Calculated properties

Calculations on the (010) surface of monoclinic URb3Te4 (P2/c) with r2SCAN+rVV10 yield a surface ionisation energy of 3.8 eV.
With r2SCAN+U, we obtain for the (100) surface of triclinic Ca3CuNi4S8O32 (P-1) a surface ionisation energy of 7.0 eV.
With HSEsol, we obtain for a sheet of CdMn2Br6 an ionisation energy of 7.3 eV.
Calculations on the (11-20) surface of CsGe7P15 (R3m) with r2SCAN+rVV10 yield a surface ionisation energy of 4.7 eV.
Calculations on the (110) surface of tetragonal AISe (d_slab = 10.7 Å) with GGA-PBEsol yield a surface ionisation energy of 5.6 eV.
With HSE12s, we obtain for the (010) surface of monoclinic GaIn3NAs3 (Cm) (d_slab = 10.1 Å) a surface ionisation energy of 5.4 eV.
Calculations on the (11-20) surface of rhombohedral RhSr4O6 (R-3c) (terminated by 2 Sr over 2 O, from the bulk band edges) with HSE06 yield a surface ionisation energy of 3.8 eV.
With HSE06, we obtain for the (001) surface of Ca3MgTe4 (P4/mmm) (ending in CaTe over MgTe, from the bulk band edges) a surface ionisation energy of 4.5 eV.
Calculations on the (111) surface of Cu3GaAl2Se6 (C2) (ending in 3 Cu over 3 Se, 3 Cu, 3 Se and 3 Al, from the bulk band edges) with r²SCAN yield a surface ionisation energy of 5.1 eV.
Calculations on the (101) surface of TlFeMo2O8 (Pnma) with r2SCAN+U yield a surface ionisation energy of 7.1 eV.
With r²SCAN, we obtain for the (210) surface of orthorhombic CdLiCsP2O7 (Pmc2_1) (terminated by half a plane of O over half a plane of Cs2Li4O4, half a plane of O and O, from the bulk band edges) a surface ionisation energy of 6.9 eV.
With r²SCAN, we obtain for the (100) surface of CsVO2(SeO3) (P21) (ending in O over O, from the bulk band edges) a surface ionisation energy of 7.3 eV.